First-principles data

LDA run on CaS2 (I4/mcm) finished: lowest zone-center optical phonon frequency (negative if imaginary) = 85.85 cm-1
GGA-PBEsol run on InAl6Sb7 (R3m) finished: lowest zone-center optical phonon frequency (negative if imaginary) = 25.36 cm-1